Computed values

Compound	Symmetry	Method	Result
SnCdSSe	P2/m	DFT-r2SCAN	conventional cell volume 191.5 Å³; number of formula units Z 2
W5Mo	C2/m	EAM (force field)	unit cell volume (12 atoms) 190.5 Å³
BaBiO2I	Cmcm	DFT-r2SCAN	volume of the conventional unit cell (Z = 4) 511.6 Å³
Ga4TeSeS2	Cm	PET-OMAD-S+D3(BJ) (machine-learned potential)	unit cell volume 371.2 Å³; number of atoms in the cell 16
Pr3Cu3Sb4	I-43d	DFT-r2SCAN	unit-cell volume 942.8 Å³; number of formula units Z 4; volume per atom 23.57 Å³
rocksalt potassium chloride	Fm-3m	DFT-PBEsol	cell volume V (8 atoms) 243.8 Å³
Ga2SnTe	I-42d	B1WC	unit cell volume 465.2 Å³; number of atoms in the cell 16
WOCl3 (tungsten oxytrichloride)	P-421m	r²SCAN+U+rVV10	unit cell volume 444.0 Å³; number of formula units Z 4; volume per atom 22.20 Å³